Simulation summary

Formula	Symmetry	Functional	Remark	Result
Yb2ZnOsO6	C2/m	DFT (r2SCAN)	-	elastic constant C11 232 GPa; elastic constant C12 117 GPa; elastic constant C13 145 GPa; elastic constant C22 246 GPa; elastic constant C23 131 GPa; elastic constant C33 277 GPa
Hf2Se3	C2/m	hybrid DFT (HSE06)	-	theoretical band gap 0.00 eV
cubic Ir(111) on trigonal HfS2(0001)	-	r2SCAN+rVV10 with HSE06 band edges	this method failed a lab check: a barrier's change between two metals on one substrate	electron barrier height 0.317 eV; hole barrier height 1.53 eV
Y5Ru2In2	Cmce	DFT (r2SCAN)	-	mean atomic volume 25.7 Å3/atom
ordered PbSnSeTe0.5S0.5	Cm	PBE0-1/3	doubtful: it includes the strain energy of another functional's geometry	alloy formation enthalpy from the C2/m parent compounds PbSnSeTe and PbSnSeS -1.402 meV atom⁻¹
Cs3Ir2H9	P63/mmc	DFT (r2SCAN)	-	E_f -0.40 eV atom⁻¹
La4SiAsTe2	P2/m	r2SCAN+rVV10	-	band center ε_4s − E_F of occupied As states -10.43 eV; number of 4p electrons per arsenic atom in filled states 3.8; band center ε_4p − E_F of occupied As states -2.43 eV; number of 5s electrons per tellurium atom in filled states 1.6; band center ε_5s − E_F of occupied Te states -11.75 eV; number of 5p electrons per tellurium atom in filled states 4.4
ZrSe5	Cmcm	r2SCAN+rVV10	-	D(E_F) 0.009 per eV per atom